Simulation summary

Q: What does PBEsol+SOC give for TiNbGe [Pmm2]?
A: The average DOS within approximately ±0.2 eV of the Fermi level is 0.567 states/eV per atom.

Task: estimate the r2SCAN+rVV10 result for the tetragonal Sc2MnGe2 (100) surface [P4/mbm] (9.8-Å-thick slab) (remark: not the ground state).
Answer: average DOS within approximately ±0.2 eV of the Fermi level 0.530 states/eV per atom, spin polarisation in the vicinity of the Fermi level 10.11 % and largest single-site spin moment (m_max) 4.202 Bohr magnetons